DFT results

| compound | space group | case | method | remark | formation energy ΔEf with the Fermi level at the center of the bandgap [eV] |
|---|---|---|---|---|---|
| 15R-SiC | - | Li in an interstitial position, growth conditions giving the lowest defect formation energy | r2SCAN with HSE06 band edges | - | 1.29 |
| In2Ta3Cl9 | C2/m | Cl vacancy, site 4i at 0.27 0 0.3, in the growth that favours it most | r2SCAN+rVV10 with HSE06 band edges | - | 1.46 |
| Cu2HgGeSeS3 | Cm | S-on-Se antisite, growth conditions giving the lowest defect formation energy | r2SCAN with HSE06 band edges | - | -0.08 |
| K2TiO3 | Cmcm | Ba substitutional on K, growth conditions giving the lowest defect formation energy | r2SCAN with HSE06 band edges | further charges may be stable | -0.90 |